According to GGA-PBEsol, monoclinic strontium dicarbide (C2/m) has a lowest zone-center optical phonon frequency (negative if imaginary) of 59.58 cm^-1.